crystal	space group	theory	result
NaAcTc2O8	I-4	DFT (r2SCAN)	cohesive energy Ec 5.46 eV atom⁻¹; mass density 5.46 g/cm³; E_form (SOC) -2.136 eV atom⁻¹
Tl2LaNpS4	#10	r²SCAN+rVV10	cohesive energy Ec 4.88 eV atom⁻¹; mass density 6.76 g/cm³
CsLiZnSe2	#119	AFQMC	cohesive energy Ec 3.081 eV atom⁻¹
NbSI	#216	r²SCAN+rVV10	cohesive energy Ec 4.79 eV atom⁻¹; mass density 5.47 g/cm³; E_form (SOC) -1.020 eV atom⁻¹
Ba8Sr2Mg	#12	DFT (r2SCAN)	cohesive energy Ec 1.97 eV atom⁻¹; mass density 3.26 g/cm³
Cs2CrNp2Se6	C2/m	r²SCAN+rVV10	cohesive energy Ec 4.33 eV atom⁻¹; mass density 5.83 g/cm³
LaBiSe	#129	r²SCAN+rVV10	cohesive energy Ec 4.84 eV atom⁻¹; mass density 8.07 g/cm³; E_form (SOC) -1.670 eV atom⁻¹
Ba3Sr2Ag2	#12	DFT (r2SCAN)	cohesive energy Ec 2.35 eV atom⁻¹; mass density 4.17 g/cm³
BaRhSi	P4/nmm	r²SCAN+rVV10	cohesive energy Ec 5.13 eV atom⁻¹; mass density 5.39 g/cm³
La4CoC	#10	r²SCAN+rVV10	cohesive energy Ec 4.98 eV atom⁻¹; mass density 5.99 g/cm³
BaSr2Al2	#36	r²SCAN+rVV10	cohesive energy Ec 2.88 eV atom⁻¹; mass density 3.03 g/cm³
Ag2NpI8	C2/m	r²SCAN+rVV10	cohesive energy Ec 2.66 eV atom⁻¹; mass density 5.33 g/cm³; E_form (SOC) -0.564 eV atom⁻¹